Calculated properties

vdW-DF2 predicts that cubic Laves phase Mo<sub>2</sub>Hf has a volume of the unit cell of 458.4 Å³ and a number of formula units Z of 8.
LDA predicts that hexagonal Laves phase WBe<sub>2</sub> has a volume of the conventional unit cell (12 atoms) of 121.3 Å³.
PBEsol predicts that TiSSe in Pc has a cell volume V of 306.1 Å³ and a number of atoms in the cell of 12.
PBE predicts that NbTaNa<sub>2</sub>O<sub>6</sub> in Fm-3m has a unit cell volume of 503.2 Å³ and a number of formula units Z of 4.
PBEsol predicts that AlCuPtSc in F-43m has a cell volume V of 242.2 Å³, a number of atoms in the cell of 16 and a volume per atom of 15.14 Å³.
PET-OMAD-S (machine-learned potential) gives ordered Sn<sub>0.5</sub>Ge<sub>0.5</sub>S in P4/mmm a unit cell volume (4 atoms) of 85.65 Å³ and a volume per atom of 21.41 Å³.
r²SCAN+rVV10 predicts that NiCN2 in R-3m has a cell volume V (hexagonal axes, 12 atoms) of 116.4 Å³.
r²SCAN+rVV10 gives SrRhSn4 in Cmcm a unit-cell volume of 590.2 Å³, a number of formula units Z of 4 and a volume per atom of 24.59 Å³.